First-principles data

Ge<sub>3</sub>InLi in I-4, #82 by Meep, on r²SCAN -> wire-grid polarisation extinction ratio for 365 nm light 46.0 dB, wire grid polarizer transmission (365 nm) 61 %
C<sub>12</sub>H<sub>16</sub>ClN<sub>5</sub>O<sub>2</sub>S in P-1, #2 by r²SCAN+rVV10 -> calculated E<sub>gap</sub> 2.93 eV
MgSb2Te4 in R-3m, electrons by HSE06 + spin-orbit coupling -> maximum power factor divided by relaxation time at 300 K 22 ×10¹⁰ W/(m K² s), maximum power factor divided by relaxation time at 600 K 60 ×10¹⁰ W/(m K² s)
Ba6Au2N in P21/c by r2SCAN -> shortest Ba–N distance 2.71 angstrom, shortest Ba–Au distance 3.30 angstrom
Li<sub>2</sub>O<sub>4</sub>W in Fd-3m, #227 by HSE06 -> formation energy per atom -2.24 eV/atom [observed: Li2O4W (trigonal, R-3): formation enthalpy = -2.375 eV/atom]
Al<sub>5</sub>Ga<sub>2</sub>P<sub>4</sub>Sb<sub>3</sub> in R3m, #160, biaxially strained by +4.5% in the (11-20) plane, cell otherwise fixed by PBEsol -> energy difference ΔE with respect to the unstrained lattice 44.60 meV/atom, ⟨σ<sub>∥</sub>⟩ (tension positive) 6.079 GPa
RbMg4P3 in R-3m by r²SCAN+rVV10 -> lattice thermal conductivity κ<sub>a</sub> at 300 K from r2SCAN BTE calculations 4.75 W m-1 K-1, lattice contribution to the thermal conductivity along b at 300 K (Boltzmann transport, r2SCAN meta-GGA) 4.75 W m-1 K-1, r2SCAN BTE lattice thermal conductivity along c at 300 K 1.76 W m-1 K-1, mean free path above which phonons carry half of the heat at 300 K (Boltzmann transport, r²SCAN) 11.5 nm, average lattice thermal conductivity κ<sub>L</sub> at 300 K without isotope scattering (Boltzmann transport equation, r2SCAN) 3.81 W m-1 K-1, relative weight of four-phonon processes in the scattering of heat-conducting phonons at 300 K (r2SCAN Boltzmann transport) 11.5 %
Sr2Au6Ge in Fm-3m by WC -> DOS within ~0.2 eV of E<sub>F</sub> 0.326 states/eV per atom
C<sub>2</sub>Ni<sub>4</sub>Sr in Cmmm, #65 by r2SCAN -> unscreened plasma energy of the conduction electrons 3.26 eV, minimum Drude plasma frequency over polarization directions 2.17 eV, lowest-energy plasmon 14.33 eV, α<sub>s</sub> (opaque sample) 46 %, light transmittance τ<sub>v</sub> of a 10 nm layer 31 %, hyperbolic bandwidth 0.00 eV
O<sub>2</sub>SSc<sub>2</sub> in P6<sub>3</sub>/mmc, #194, N atom occupying an O lattice site (N<sub>O</sub>) by r²SCAN with HSE06 band edges (remark: further charges may be stable) -> (0/−) level relative to the valence band maximum 0.35 eV, (0/−) level's depth below the conduction band minimum 2.84 eV
rock-salt RbH in Fm-3m, Cd on Rb's site, in equilibrium with the phases into which the crystal would decompose by r²SCAN+rVV10 with HSE06 band edges -> formation energy at the VBM for charge state +1 -0.94 eV, formation energy at the VBM for charge state 0 2.04 eV, formation energy at the VBM for charge state -1 4.60 eV
KTiSn2Cl8 in P2/m by r²SCAN+U+rVV10 -> electron occupation of the 3p subshell per potassium atom 6.0, VBM-referenced center of mass of the occupied K 3p partial DOS -12.44 eV, electron occupation of the 3d subshell per titanium atom 2.4, VBM-referenced center of mass of the occupied Ti 3d partial DOS -2.40 eV, electron occupation of the 5s subshell per tin atom 1.9, VBM-referenced center of mass of the occupied Sn 5s partial DOS -5.08 eV
Cl<sub>6</sub>Cs<sub>2</sub>NaRh in Fm-3m, #225 by r²SCAN+rVV10 -> n-type DOS effective mass 1.7 m_0, conduction band effective density of states N<sub>c</sub> at 300 K 5.6e+19 per cm³, ΔE to next CB 0.63 eV, effective mass of a hole (m*<sub>h</sub>) 4.8 m_0, hole DOS effective mass 16 m_0, valence-band effective DOS at 300 K 1.6e+21 per cm³
spinel Co<sub>2</sub>GeO<sub>4</sub> by r²SCAN+U shifted to the HSE06 gap -> threshold energy for direct absorption of 10 per micrometer 4.59 eV, 589 nm absorption coefficient due to k-conserving transitions 0.00 per μm, ideal PCE at 0.5 μm absorber thickness (direct transitions only) 0.1 %
CrCs<sub>2</sub>LiS<sub>4</sub> in Fddd, #70 by HSE06 -> calculated E<sub>gap</sub> 1.17 eV
Y3NiIn3Ga2 in P-62m by r2SCAN -> size of the Ga NMR quadrupolar coupling C<sub>Q</sub> 33.2 MHz, highest Ga NQR frequency 16.6 MHz